Al2TeS2 (Cc) by r2SCAN => unit cell volume (20 atoms) 494.5 Å³, volume per atom 24.72 Å³
Sb$_2$Se$_2$Te (C2/m, #12) by rev-vdW-DF2 => unit cell volume (Z = 4) 580.3 Å³, volume per atom 29.01 Å³
Nb$_2$W$_3$ (Fmmm, #69) by PBEsol => volume of the unit cell (Z = 4) 325.8 Å³
HfGe (P21/m) by PET-OMAD-S (machine-learned potential) => unit cell volume 71.58 Å³, number of atoms in the cell 4
BaLa2PdO5 (P4/mbm) by PBE => cell volume (18 atoms) 286.4 Å³
C$_3$GeSi$_4$ (I$\bar{4}$2m, #121) by PET-MAD-S 1.6 (machine-learned potential) => unit-cell volume 199.5 Å³, number of formula units Z 2
K2TiCl2I4 (C2/m) by r²SCAN+D3(BJ)-ATM => unit cell volume 621.7 Å³, number of atoms in the cell 18, volume per atom 34.54 Å³
B$_4$CaFe$_2$ (Immm, #71) by r2SCAN => unit cell volume 143.5 Å³, number of atoms in the cell 14